Ba5Sb4 in Cmce was studied in HSE06 + SOC, where its Seebeck coefficient S of the undoped material at 600 K equals 210 uV/K and its Seebeck coefficient S of the undoped material at 900 K equals 109 uV/K.

CuWTi in P4/nmm was studied in EAM (force field), where its frequency of the lowest Γ-point optical mode (negative values denote imaginary frequencies) equals 99.78 1/cm.